DFT results

r2SCAN predicts that NaBa2BrO6 in Fm-3m, cubic has a formation enthalpy of -1.56 eV per atom.
r2SCAN gives Hf2GeP in P63/mmc, hexagonal a formation enthalpy of -1.04 eV per atom.
r2SCAN gives Pd3Ge4 in R-3m, rhombohedral a shear modulus G of 30.3 GPa, an elastic modulus of 83.8 GPa, a Poisson ratio of 0.38, a ρ of 8.31 g/cm3, an inverse volume compressibility of 121 GPa and an elastic anisotropy (universal index) of 1.2.
r2SCAN gives BaMnPdAs2 in I-4m2, tetragonal an electric field gradient (EFG) V_zz at barium nuclei of -2.77 ×10²¹ V/m², an electric field gradient asymmetry η at the barium nucleus of 0.00, a magnitude of e²qQ/h at the Ba site of 15.8 MHz, a highest NQR transition frequency for Ba of 7.91 MHz, an electric field gradient (EFG) V_zz at manganese nuclei of 2.45 ×10²¹ V/m² and an electric field gradient asymmetry η at the manganese nucleus of 0.51.
HSE06 predicts that the (110) surface plane of TiTa2Se4 in C2/m, monoclinic (13.1 Å film) (remark: doubtful) has an E_vac − E_CBM of 4.18 eV.
r2SCAN+rVV10 shifted to the HSE06 gap gives K2Ag2PaSe4 in C2/m, monoclinic a refractive index (589 nm, nearly ⊥ ab plane) of 2.38, an index of refraction at 6° to the b-axis for a wavelength of 589 nm of 2.51 and a n(589 nm) at 8° from the a axis of 2.56.
HLE17 gives LiRhS2 in P-3m1, trigonal (remark: doubtful) an electron band mass of 0.46 m_0.
HSE12s predicts that ZrS in P4/nmm, tetragonal has a calculated band gap of 0.00 eV. Experimentally, ZrS (NaCl type, Fm-3m) has a band gap of 0 eV (a metal, no gap).